{"compound": "CrV(P2O7)2", "space_group": "P1", "method": "r²SCAN+U", "mean electron effective mass [electron masses]": 3.40}